formula, space group, functional, remark, result
orthorhombic SrRuO₃, -, GGA-PBE, -, cell volume V 248.3 Å³; number of formula units Z 4
RbLiBr2, P4/nmm, WC, -, conventional cell volume 243.3 Å³; number of atoms in the cell 8; volume per atom 30.42 Å³
B1 Co4 Y1, #191, r²SCAN, -, cell volume (12 atoms) 147.7 Å³; volume per atom 12.31 Å³
Cu2 K4 O3, #2, r2SCAN+U, -, unit cell volume 782.6 Å³; number of atoms in the cell 36
Cu2 Pb3 Ti3, #189, GGA-PBEsol, -, cell volume 146.9 Å³; number of formula units Z 1; volume per atom 18.36 Å³
Al4 As1 N1 Sb2, #160, PET-OMAD-S (machine-learned potential), -, unit cell volume (hexagonal axes) 534.7 Å³; number of formula units Z 3
N3 W1 Y1, #15, r²SCAN, -, unit cell volume 606.4 Å³; number of formula units Z 8
Ag2 Ca3 Ga4, #12, r²SCAN, -, unit cell volume (18 atoms) 391.0 Å³
Pb2 Se1 Te1, #156, GGA-PBEsol, -, unit cell volume 154.6 Å³; number of formula units Z 1
Hg2 Pb2 Se3 Te1, #156, GGA-PBEsol, -, unit cell volume 243.6 Å³; number of formula units Z 1
Cd1 K1 N3 O6, #146, vdW-DF-cx, -, volume of the unit cell (hexagonal axes) 451.8 Å³; number of atoms in the cell 33
Br8 Re1 Tc1, #3, r2SCAN+rVV10, -, unit cell volume 565.6 Å³; number of atoms in the cell 20; volume per atom 28.28 Å³
CsKClI, P4/mmm, PET-OMAD-S (machine-learned potential), -, conventional cell volume (4 atoms) 179.8 Å³
C14 Laves phase URe₂, -, r²SCAN, -, unit cell volume (12 atoms) 217.8 Å³
Ga1 Pd1 Rh1 Ti1, #216, OFR2, -, cell volume 229.2 Å³; number of formula units Z 4
monoclinic RbTaO₃, #12, r2SCAN+rVV10, -, cell volume V 658.4 Å³; number of formula units Z 8
Cu1 P1 Zr2, #11, GGA-PBEsol, -, conventional cell volume 133.0 Å³; number of atoms in the cell 8; volume per atom 16.63 Å³
Au1 Cu1 O4 Sr2, #12, SevenNet-l3i5 (machine-learned potential), -, cell volume V (Z = 2) 251.9 Å³
PdPt3S4, P42/m, r2SCAN+rVV10, -, cell volume V (Z = 2) 271.7 Å³
NaBaZr2O6, P4/mmm, GGA-PBEsol, -, unit-cell volume 144.0 Å³; number of atoms in the cell 10
ordered Zr₀.₅Ti₀.₅O₂, #119, PBEsol+U, -, unit-cell volume 155.7 Å³; number of atoms in the cell 12
Br1 Cl2 H2 K1 O1, #7, GGA-PBEsol, -, unit cell volume (14 atoms) 346.9 Å³
Y3Sb2P, P-3m1, r2SCAN+rVV10, -, conventional cell volume (6 atoms) 162.4 Å³
Mo3 N4 V1, #187, GGA-PBEsol, -, conventional cell volume (8 atoms) 76.15 Å³
Al2 Ga1 P3, #146, PET-OMat-S (machine-learned potential), -, volume of the conventional unit cell (hexagonal axes) 752.2 Å³; number of formula units Z 6; volume per atom 20.89 Å³
ordered PbS₀.₂₅Se₀.₅Te₀.₂₅, #123, r²SCAN, -, volume of the unit cell 241.9 Å³; number of atoms in the cell 8; volume per atom 30.24 Å³
B1 Bi24 Ga7 O48, #8, r2SCANh, -, volume of the conventional unit cell 2462 Å³; number of formula units Z 2
As1 Pd6 Sn1, #12, MACE-MPA-0 (machine-learned potential), doubtful: this method may have relaxed the cell to another structure than the given one, unit cell volume 258.4 Å³; number of formula units Z 2
Al4 Au2 Sc3, #12, r2SCAN+SOC, -, unit-cell volume 330.2 Å³; number of atoms in the cell 18
Al1 Fe14 Mn1, #65, r²SCAN, -, volume of the unit cell (32 atoms) 382.4 Å³; volume per atom 11.95 Å³
Co3 Ga2 V1, #65, MACE-MPA-0 (machine-learned potential), doubtful: it relaxed to a cell whose proportions differ from the given one's by over 8%, volume of the conventional unit cell 143.7 Å³; number of atoms in the cell 12
NaCl-type NaBr, -, PET-OMAD-S+D3(BJ) (machine-learned potential), -, conventional cell volume (8 atoms) 196.1 Å³